Calculated properties

cubic cesium hexafluoronickelate(IV) (Cs2NiF6) (Fm-3m, cubic) by r2SCAN meta-GGA → formation energy -2.51 eV/atom
tetragonal NaLiS (P4/nmm, tetragonal) by r2SCAN meta-GGA → static dielectric constant κ 8.9
monoclinic Nb9Se (C2/m, monoclinic) by r2SCAN+rVV10 → E_hull (compound itself excluded from the hull) 37 meV per atom, density of states at the Fermi energy 0.81 per eV per atom
trigonal HgInGaSe2 (P3m1, trigonal) by HSE06 hybrid DFT → theoretical direct band gap 1.45 eV
(0001)-oriented trigonal Na2SrO2 surface (P-3m1, trigonal) by r2SCAN meta-GGA → surface ionization energy 2.75 eV
MnTiO3 (R3c) by r2SCAN+rVV10, an upper bound → ferroelectric double-well depth 44.2 meV per atom, polarisation switching energy barrier E_b 44.2 meV per atom
monoclinic La2IrO6 (P2_1/c, monoclinic) by r2SCAN meta-GGA → magnetic moment 0.00 μB per atom
tetragonal RbCaH2F (P4/mmm, tetragonal) by the Bethe-Salpeter equation (on r2SCAN's bands) → E_b^BSE (lowest singlet exciton) 0.852 eV, energy of the first bright exciton relative to the lowest singlet exciton 0.000 meV, energy spacing from the lowest singlet exciton (S_1) to the first nondark one 0.000 meV, first bright exciton's total oscillator strength 2.66 per nm³, lowest bright exciton oscillator strength for optimally polarised light 4.0 per nm³, ΔE_ST 417.3 meV
hexagonal TaMoS2Se2 (P-6m2, hexagonal), Va_Ta× defect, biaxially strained by -3% in the (0001) plane (ordered-cell indices), supercell of 24 atoms by DFT (PBE) → electronic DOS in a window of about ±0.4 eV centered on the Fermi energy 0.228 states/eV per atom
trigonal BaMg2Sb2 (P-3m1, trigonal) by a learned potential, quasi-harmonic to first order, on a structure that the potential relaxed and DFT didn't → thermal expansion coefficient along the c axis at room temperature from a machine-learned potential 13.5 ×10⁻⁶ K⁻¹
triclinic LuInGa2O6 (P-1, triclinic) by DD-r2SCANH with spin-orbit coupling → E_g^dir − E_g (DD-r2SCANH) 0.00 eV
tetragonal LiPtSn4 (I4/mcm, tetragonal) by r2SCAN meta-GGA → ρ_calc 8.52 g/cm^3, cohesive energy E_c 3.66 eV/atom, density of states at the Fermi energy 0.33 per eV per atom
BN (Fmm2), +1.5% biaxial strain in the (010) plane by DFT-LDA → theoretical VBM–CBM gap 3.12 eV; vs measured: unstrained BN (phase not stated): band gap 6.4 eV (300 K, indirect)
A15 Ti3Pt by DFT (PBE) → formation energy -0.65 eV/atom
cubic gold (Au) (Fm-3m, cubic), (110) surface, 8.7 Å thick film by EAM (force field) → specific surface energy 0.98 J/m2; vs measured: Au (Fm-3m): mean surface energy 1.41 J/m² (at melting point, in vacuum, zero creep)
orthorhombic Ag2MgFe2S5 (Cmc2_1, orthorhombic) by r2SCAN meta-GGA → ρ_calc 4.01 g/cm^3, E_hull (compound itself excluded from the hull) 31 meV per atom, cohesive energy E_c 3.81 eV/atom
DyTi2O5 (Pbam) by r2SCAN meta-GGA (remark: 4f moments left out) → maximum atomic magnetic moment μ_max 0.48 μ_B, spontaneous magnetization 0.00 T, energy by which FM order is favored over the best competing order -9 meV per magnetic atom
monoclinic ordered ZrBr1.5Cl0.5 (Pm, monoclinic) by r2SCAN+rVV10 → cell volume per atom 24.1 A^3/atom
tetragonal ReAlSi (I4mm, tetragonal) by r2SCAN+rVV10 → principal EFG component V_zz at Al -2.28 10²¹ V/m², aluminum quadrupole asymmetry parameter 0.00, highest zero-field quadrupole transition frequency of aluminum-27 2.42 MHz, C_Q(²⁷Al) 8.07 MHz
monoclinic Ca2GaGeN (P2_1/m, monoclinic) by r2SCAN meta-GGA → ρ_calc 3.89 g/cm^3, E_hull (compound itself excluded from the hull) -25 meV per atom, cohesive energy E_c 3.98 eV/atom
cubic ZrOs (Pm-3m, cubic) by r2SCAN meta-GGA → electrical resistivity at 300 K 4.2 uOhm cm
hexagonal TiNbAs2 (P6_3mc, hexagonal) by the learned potential PET-MAD, at its own relaxed structure and not DFT's → MLIP-relaxed volume 17.69 A^3/atom, formation energy from a machine learning potential at its own optimized geometries -0.819 eV/atom, machine-learned force field energy above the hull of competing phases at MLFF-optimised geometries 118 meV per atom
hexagonal CaIn2N2 (P6_3/mmc, hexagonal) by an optimally tuned hybrid (PBE-based) → optimally tuned short-range exact-exchange fraction 14.3 %, Wannier function spread (tuning orbital) 2.21 Å²
rhombohedral KNbO2 (R-3m, rhombohedral) by r2SCAN+rVV10 → ρ_calc 5.42 g/cm^3, E_hull (compound itself excluded from the hull) 23 meV per atom, cohesive energy E_c 5.72 eV/atom